Computed values

MgBeS2 (I-42d), electrons / HSE06 + SOC / largest ratio of power factor to scattering time at 300 K: 3.7 ×10¹⁰ W/(m K² s) / largest ratio of power factor to scattering time at 600 K: 15 ×10¹⁰ W/(m K² s) / largest ratio of power factor to scattering time at 900 K: 30 ×10¹⁰ W/(m K² s)
WMoO6 (tungsten molybdenum oxide) (Amm2), CB electrons / r2SCAN + SOC / largest ratio of power factor to scattering time at 300 K: 22 ×10¹⁰ W/(m K² s) / largest ratio of power factor to scattering time at 600 K: 48 ×10¹⁰ W/(m K² s) / largest ratio of power factor to scattering time at 900 K: 74 ×10¹⁰ W/(m K² s)
ZrSe3 (Cmcm), electrons / r2SCAN + SOC (remark: The undoped crystal's own electrons and holes change the coefficient by 10 μV/K or more up to 10¹⁸ per cm³ at 600 K and up to 10¹⁹ at 900 K, and the second set's often at heavier doping and lower temperature too. Those values hang on the gap, and on giving electrons and holes the same relaxation time. r2SCAN usually makes a gap too narrow) / maximum S²σ/τ at 600 K for abs(S) ≥ 100 μV/K: 53 ×10¹⁰ W/(m K² s)
HgZnSe2 (mercury zinc selenide) (Pna2_1), p-type transport / HSE06 + SOC / largest ratio of power factor to scattering time at 300 K: 5.1 ×10¹⁰ W/(m K² s) / largest ratio of power factor to scattering time at 600 K: 15 ×10¹⁰ W/(m K² s) / largest ratio of power factor to scattering time at 900 K: 29 ×10¹⁰ W/(m K² s)
In2Te2Se (Cc), p-type transport / r2SCAN + SOC / maximum S²σ/τ at 300 K for abs(S) ≥ 100 μV/K: 5.4 ×10¹⁰ W/(m K² s)
K4ZnP2 (potassium zinc phosphide) (R-3m), CB electrons / HSE06 + SOC / largest ratio of power factor to scattering time at 300 K: 2.2 ×10¹⁰ W/(m K² s) / largest ratio of power factor to scattering time at 600 K: 6.1 ×10¹⁰ W/(m K² s) / largest ratio of power factor to scattering time at 900 K: 11 ×10¹⁰ W/(m K² s)
Ag2BiScS4 (silver bismuth scandium sulfide) (P2/m), CB electrons / r2SCAN + SOC (remark: The undoped crystal's own electrons and holes change the coefficient by 10 μV/K or more up to 10¹⁸ per cm³ at 900 K, and the second set's often at heavier doping and lower temperature too. Those values hang on the gap, and on giving electrons and holes the same relaxation time. r2SCAN usually makes a gap too narrow. HSE06 gives these bands a gap of 1.15 eV) / maximum S²σ/τ at 300 K for abs(S) ≥ 100 μV/K: 20 ×10¹⁰ W/(m K² s)
K4CaU3O12 (potassium calcium uranium oxide) (Im-3m), CB electrons / r2SCAN + SOC (remark: The undoped crystal's own electrons and holes change the coefficient by 10 μV/K or more up to 10¹⁸ per cm³ at 900 K, and the second set's often at heavier doping and lower temperature too. Those values hang on the gap, and on giving electrons and holes the same relaxation time. r2SCAN usually makes a gap too narrow; The electrons are so heavy that they may hop rather than move in bands, which the calculation assumes) / largest ratio of power factor to scattering time at 300 K: 3.1 ×10¹⁰ W/(m K² s) / largest ratio of power factor to scattering time at 600 K: 4.1 ×10¹⁰ W/(m K² s) / largest ratio of power factor to scattering time at 900 K: 5.3 ×10¹⁰ W/(m K² s)
CaSc2O4 (Fd-3m), holes / HSE06 + SOC / largest ratio of power factor to scattering time at 300 K: 42 ×10¹⁰ W/(m K² s) / largest ratio of power factor to scattering time at 600 K: 55 ×10¹⁰ W/(m K² s) / largest ratio of power factor to scattering time at 900 K: 55 ×10¹⁰ W/(m K² s)
BaNbO3 (P63/mmc), holes / r2SCAN + SOC (remark: The undoped crystal's own electrons and holes change the coefficient by 10 μV/K or more up to 10¹⁹ per cm³ at 300 K, up to 10²⁰ at 600 K and up to 10²⁰ at 900 K, and the second set's often at heavier doping and lower temperature too. Those values hang on the gap, and on giving electrons and holes the same relaxation time. r2SCAN usually makes a gap too narrow. HSE06 gives these bands a gap of 0.84 eV) / largest ratio of power factor to scattering time at 300 K: 10 ×10¹⁰ W/(m K² s) / largest ratio of power factor to scattering time at 600 K: 24 ×10¹⁰ W/(m K² s) / largest ratio of power factor to scattering time at 900 K: 31 ×10¹⁰ W/(m K² s)
AgHgSBr (Pmma), p-type transport / r2SCAN + SOC / largest ratio of power factor to scattering time at 300 K: 19 ×10¹⁰ W/(m K² s) / largest ratio of power factor to scattering time at 600 K: 28 ×10¹⁰ W/(m K² s) / largest ratio of power factor to scattering time at 900 K: 31 ×10¹⁰ W/(m K² s)
CaSnS2 (calcium tin sulfide) (P2_1/m), CB electrons / HSE06 + SOC / largest ratio of power factor to scattering time at 900 K: 18 ×10¹⁰ W/(m K² s)
epsilon-TaN (P-62m), CB electrons / HSE06 + SOC / largest ratio of power factor to scattering time at 300 K: 0.032 ×10¹⁰ W/(m K² s) / largest ratio of power factor to scattering time at 600 K: 0.15 ×10¹⁰ W/(m K² s) / largest ratio of power factor to scattering time at 900 K: 0.50 ×10¹⁰ W/(m K² s)
Tl2O (thallium oxide) (R-3m), p-type transport / HSE06 + SOC / largest ratio of power factor to scattering time at 300 K: 37 ×10¹⁰ W/(m K² s) / largest ratio of power factor to scattering time at 600 K: 84 ×10¹⁰ W/(m K² s) / largest ratio of power factor to scattering time at 900 K: 130 ×10¹⁰ W/(m K² s)
CuAuAl2O4 (copper gold aluminum oxide) (P-6m2), CB electrons / HSE06 + SOC / largest ratio of power factor to scattering time at 300 K: 5.0 ×10¹⁰ W/(m K² s) / largest ratio of power factor to scattering time at 600 K: 19 ×10¹⁰ W/(m K² s) / largest ratio of power factor to scattering time at 900 K: 35 ×10¹⁰ W/(m K² s)
Ge2As2Se5 (P-3m1), CB electrons / r2SCAN + SOC (remark: The undoped crystal's own electrons and holes change the coefficient by 10 μV/K or more up to 10¹⁸ per cm³ at 600 K and up to 10¹⁹ at 900 K, and the second set's often at heavier doping and lower temperature too. Those values hang on the gap, and on giving electrons and holes the same relaxation time. r2SCAN usually makes a gap too narrow. HSE06 gives these bands a gap of 0.70 eV) / maximum S²σ/τ at 300 K for abs(S) ≥ 100 μV/K: 13 ×10¹⁰ W/(m K² s)
GaAl4Sb5 (gallium aluminum antimonide) (Imm2), CB electrons / r2SCAN + SOC / largest ratio of power factor to scattering time at 300 K: 17 ×10¹⁰ W/(m K² s) / largest ratio of power factor to scattering time at 600 K: 53 ×10¹⁰ W/(m K² s) / largest ratio of power factor to scattering time at 900 K: 90 ×10¹⁰ W/(m K² s)
MgZn3W4O16 (P2), holes / r2SCAN + SOC / largest ratio of power factor to scattering time at 300 K: 17 ×10¹⁰ W/(m K² s) / largest ratio of power factor to scattering time at 600 K: 22 ×10¹⁰ W/(m K² s) / largest ratio of power factor to scattering time at 900 K: 22 ×10¹⁰ W/(m K² s)
BaAl2As2 (barium aluminum arsenide) (P2_1/c), p-type transport / r2SCAN + SOC (remark: The undoped crystal's own electrons and holes change the coefficient by 10 μV/K or more up to 10¹⁸ per cm³ at 900 K, and the second set's often at heavier doping and lower temperature too. Those values hang on the gap, and on giving electrons and holes the same relaxation time. r2SCAN usually makes a gap too narrow. HSE06 gives these bands a gap of 1.51 eV) / largest ratio of power factor to scattering time at 300 K: 9.8 ×10¹⁰ W/(m K² s) / largest ratio of power factor to scattering time at 600 K: 18 ×10¹⁰ W/(m K² s) / largest ratio of power factor to scattering time at 900 K: 24 ×10¹⁰ W/(m K² s)
YAg3Te3 (yttrium silver telluride) (R-3), CB electrons / r2SCAN + SOC (remark: The undoped crystal's own electrons and holes change the coefficient by 10 μV/K or more up to 10¹⁸ per cm³ at 900 K, and the second set's often at heavier doping and lower temperature too. Those values hang on the gap, and on giving electrons and holes the same relaxation time. r2SCAN usually makes a gap too narrow. HSE06 gives these bands a gap of 1.48 eV) / largest ratio of power factor to scattering time at 300 K: 17 ×10¹⁰ W/(m K² s) / largest ratio of power factor to scattering time at 600 K: 32 ×10¹⁰ W/(m K² s) / largest ratio of power factor to scattering time at 900 K: 38 ×10¹⁰ W/(m K² s)
CsLiBr2 (cesium lithium bromide) (P4/nmm), p-type transport / r2SCAN + SOC / largest ratio of power factor to scattering time at 300 K: 22 ×10¹⁰ W/(m K² s) / largest ratio of power factor to scattering time at 600 K: 42 ×10¹⁰ W/(m K² s) / largest ratio of power factor to scattering time at 900 K: 50 ×10¹⁰ W/(m K² s)
Cd5Te4S (R3m), CB electrons / HSE06 + SOC / largest ratio of power factor to scattering time at 300 K: 1.3 ×10¹⁰ W/(m K² s) / largest ratio of power factor to scattering time at 600 K: 3.6 ×10¹⁰ W/(m K² s) / largest ratio of power factor to scattering time at 900 K: 6.0 ×10¹⁰ W/(m K² s)
Sc2SnTe4 (C2/m), electrons / r2SCAN + SOC (remark: The undoped crystal's own electrons and holes change the coefficient by 10 μV/K or more up to 10¹⁹ per cm³ at 300 K, up to 10²⁰ at 600 K and up to 10²⁰ at 900 K, and the second set's often at heavier doping and lower temperature too. Those values hang on the gap, and on giving electrons and holes the same relaxation time. r2SCAN usually makes a gap too narrow. HSE06 gives these bands a gap of 0.27 eV) / largest ratio of power factor to scattering time at 300 K: 13 ×10¹⁰ W/(m K² s) / largest ratio of power factor to scattering time at 600 K: 33 ×10¹⁰ W/(m K² s) / largest ratio of power factor to scattering time at 900 K: 47 ×10¹⁰ W/(m K² s)
Bi2S3 (bismuth sulfide) (C2/m), p-type transport / HSE06 + SOC / largest ratio of power factor to scattering time at 300 K: 5.9 ×10¹⁰ W/(m K² s) / largest ratio of power factor to scattering time at 600 K: 14 ×10¹⁰ W/(m K² s) / largest ratio of power factor to scattering time at 900 K: 23 ×10¹⁰ W/(m K² s)